Simulation summary

CO2-III (space group Cmce), -1.2% uniaxial strain along [100]
functional: HSE06+D3
distance from C to its farthest first-shell neighbor: 1.162 Å

C<sub>4</sub>N<sub>5</sub>Se<sub>3</sub> (space group P-1), +2% (001) biaxial strain
functional: r2SCAN+D3(BJ)
distance from C to its farthest first-shell neighbor: 1.463 Å
strain component in the direction normal to (001): -1.325 %